HSE06+SOC gives Ba₅Sb₃F (#140) a thermoelectric power of the undoped crystal at 900 K with density-of-states scattering of 135 μV/K. r²SCAN predicts that NpMoO4(OH)2 (P-1) has a m_e* (DOS) of 3.1 m_0, an effective conduction band density of states (300 K) of 1.4e+20 per cm³, an E(next same-spin CB) − E(lowest CB) of 0.42 eV, a ΔE from CBM to opposite-spin CBM of 0.27 eV, a hole effective mass m_h* of 3.0 m_0 and a m_dh* of 4.7 m_0. r2SCAN+rVV10 predicts that Ba₂TiS₄ (#139) has an energy above the convex hull of 18 meV per atom, an energy of cohesion of 5.22 eV/atom and a volumetric mass density of 4.24 g/cm^3. r²SCAN predicts that Ca3YIn2 (Pmc21) has an interband contribution to ε_2 at 0.5 eV of 38, an interband contribution to ε_2 at 0.75 eV of 34, an interband contribution to ε_2 at 1 eV of 29, an interband contribution to ε_2 at 1.25 eV of 34, an interband contribution to ε_2 at 1.5 eV of 25 and an interband contribution to ε_2 at 2 eV of 16. r²SCAN predicts that CaSb₂O(PO₄)₂ (#62) has a number of 2p electrons per oxygen atom in filled states of 5.1 and a VBM-referenced center of mass of the occupied O 2p partial DOS of -3.92 eV. r²SCAN predicts that KMg4Mn6O15 (Im-3m) has a magnon band width of 169 meV, a spin wave stiffness parameter D_sw of 225 meV Å² and an exchange stiffness of 6.7 pJ/m. r²SCAN predicts that YSc₂ZrN₄ (#10) has a minimum scandium–nitrogen bond distance d_min of 2.26 Å, a minimum zirconium–nitrogen bond distance d_min of 2.28 Å and a minimum yttrium–nitrogen bond distance d_min of 2.36 Å. r2SCAN+rVV10 gives SnPbTi₂O₆ (#99) a volume of 13 Å³/atom. HSE06 predicts that Co2PdPt8 (C2/m) has a calculated band-gap energy of 0.0 eV. r²SCAN predicts that HfZrFeSi₂ (#12) has a shear modulus G of 101 GPa, an elastic modulus of 248 GPa, a ν of 0.22, a volumetric mass density of 7.94 g/cm^3, a K of 148 GPa and an elastic anisotropy (universal index) of 0.33. r²SCAN predicts that Sc3PdGa (Cmcm) has a calculated band-gap energy of 0.0 eV. r²SCAN gives SrVO₃Cl (#62) (T = 300 K) a heat-carrier mean free path (median) of 3.7 nm, a κ-weighted median phonon speed of 2.6 km/s and a median phonon lifetime (heat-carrying modes) of 1.7 ps.